First-principles data

Formula  Space group  Case  Functional  Remark  Result
CaCo4Sn12  Im-3  -  r²SCAN  -  density of states at the Fermi level 0.54 per eV per atom
Rh2CuBi  Fm-3m  -  r²SCAN  -  formation energy 0.01 eV per atom
Ca9Te2SeC9  P-62m  -  SCAN+rVV10  doubtful: it includes the strain energy of another functional's geometry  formation energy -0.67 eV per atom
monolayer PdSe2 on a TiS2 electrode  -  -  r²SCAN+rVV10  -  unrelaxed work of separation W_sep 0.294 J/m2; interlayer distance 3.008 Å; contact work function 5.940 eV; vacuum level with the sheet relative to that without it -0.425 eV
Sr2MgReO6  C2/m  -  r²SCAN  -  N(EF) including spin-orbit coupling 0.30 per eV per atom
GdYO2  R-3m  -  r²SCAN  -  color coordinate L* 71; CIELAB a* (+ red, − green) 4; b* coordinate in CIELAB colour space 6; CIELAB chroma 7
NaNi2S3  P-3m1  -  r²SCAN  -  hole eff. mass (ab plane) 4.0 m₀; mh* along c 3.3 m₀
Sc3Au4Zn2In2  P-3m1  -  r²SCAN  -  Sc 3d partial density of states at the Fermi level per eV per Sc atom 0.92; Au 5d partial density of states at the Fermi level per eV per Au atom 0.073; Zn 3d partial density of states at the Fermi level per eV per Zn atom 0.009; In 5s partial density of states at the Fermi level per eV per In atom 0.042; In 5p partial density of states at the Fermi level per eV per In atom 0.52
Si0.63Y0.25Al0.12O1.253N0.374 glass  -  -  r²SCAN+rVV10  a learned potential made the glass  volumetric mass density 3.46 g/cm3
thiospinel CoRh2S4(100) slab  Fd-3m  top layer 2 S, then 2 Rh  r²SCAN  -  WF 5.47 eV
Nb5Mo5Si6(51-3) slab  Cm  -  r²SCAN  -  specific surface energy 2.55 J/m2
LaCuGa  Pnma  -  r²SCAN  -  position of the reflectivity dip 600 nm; reflectance at the dip 54 %